Computed values

Calculations on Fe2SeS (P4mm) with r2SCAN+rVV10 yield a shear elastic modulus of 20.6 GPa, a tensile modulus of 50.5 GPa, a lateral contraction ratio ν of 0.23, a ρ of 4.70 g/cm3, a bulk modulus of 25.5 GPa and an A^U of 2.2. Calculations on F-43m CdS(110) on P21/c La2SiO5(10-1) with r2SCAN+rVV10 with HSE06 band edges yield a valence-band edge of CdS above that of La₂SiO₅ of 1.49 eV and a conduction-band edge of CdS above that of La₂SiO₅ of -2.65 eV. Calculations on monoclinic Sr₃YFeN₄ (P2₁/m) with r2SCAN meta-GGA yield a maximum local moment m_max of 2.18 Bohr magnetons, a magnetization of 0.00 T and a FM stabilisation energy against the most favourable competing order of -15 meV per magnetic atom. With SevenNet-l3i5 (machine-learned potential), we obtain for tetragonal V₆WFe (P4/mmm) a Voigt–Reuss–Hill shear modulus of 38.85 GPa, a Hill Young's modulus EH of 109.2 GPa, a stiffness matrix element C11 of 243.9 GPa, a stiffness matrix element C12 of 166.6 GPa, a stiffness matrix element C13 of 160.0 GPa and a stiffness matrix element C33 of 269.0 GPa. With r2SCAN meta-GGA, we obtain for the orthorhombic La₅Ni₆In₁₁(110) surface (Cmmm) (a half-occupied layer of In termination above La and Ni) a work function φ of 3.26 eV. Calculations on monoclinic Ba₂SnTe₂S₂ (P2₁/m) with HSE06 with spin–orbit coupling yield an electrical conductivity per relaxation time σ/τ of the undoped material at 600 K of 1.3e-05 ×10¹⁸ per Ω m s and an electrical conductivity per relaxation time σ/τ of the undoped material at 900 K of 0.0016 ×10¹⁸ per Ω m s. Calculations on monoclinic MnSnS₄ (P2/m) with r2SCAN+rVV10 yield an effective hole mass along a direction tilted 8° from the c axis of 0.43 mₑ, a m*h,b of 2.7 mₑ and an effective mass of holes at 8° to the bc-plane normal of 6.4 mₑ. Calculations on Y2CoAlO6 (P21/c) with r2SCAN+U yield an electron effective mass along b of 2.8 mₑ, a me* at 13° from the (100) plane normal of 4.3 mₑ and an electron mass 13° off the c-axis of 4.5 mₑ. With r2SCAN+rVV10, we obtain for the Sb(0001)–scheelite-structured CaMoO₄(001) interface an interface spacing of 2.80 Å. With r2SCAN meta-GGA, we obtain for triclinic Sr₆Sb₂O₁₁ (P1) a ΔEf of -2.65 eV per atom. Calculations on monoclinic C₆H₈K₂O₈ (P2₁/c) with r2SCAN+rVV10 yield a formation energy relative to the convex hull of 140 meV per atom, a cohesive energy (E_coh) of 4.72 eV per atom and a ρ of 2.12 g/cm3. With EAM (force field), we obtain for PtPd3Co4 (I4/mmm) a lowest zone-center optical phonon frequency (negative if imaginary) of 100.9 cm-1. Calculations on orthorhombic Pd₇PbSb₂ (Fmmm) (on the lattice of Pd7PbAs2) with DFT (PBEsol) (remark: doubtful) yield an electronic density of states near the Fermi level (within about 0.2 eV) of 0.397 states/eV per atom. Calculations on C13H15NO6 (P-1) with r2SCAN+rVV10 yield an occupation n_2p per N atom of 3.9 and an occupied N 2p band centre relative to the VBM of -7.14 eV. Calculations on β-molybdenum ditelluride (at 300 K) with r2SCAN+rVV10 yield a median group velocity of heat-carrying phonons along the direction of highest thermal conductivity of 2.2 km/s and a median phonon lifetime (heat-carrying modes, κ_max direction) of 25 ps. With r2SCAN meta-GGA, we obtain for orthorhombic Sc₃Se (Cmcm) a magnetic moment of 0.00 Bohr magnetons per atom.